DFT results

Calculations on MoNi2Pt6 in C2/m with r²SCAN yield a N(EF) of 0.87 per eV per atom.

With r²SCAN+rVV10, we obtain for Au3HfTe4 in P-43m a N(EF) of 0.44 per eV per atom.

Calculations on Fe3Ni in Pm-3n with r²SCAN yield a N(EF) of 0.71 per eV per atom.

Calculations on TiNi2Zn in Fm-3m with r²SCAN yield a N(EF) of 0.66 per eV per atom.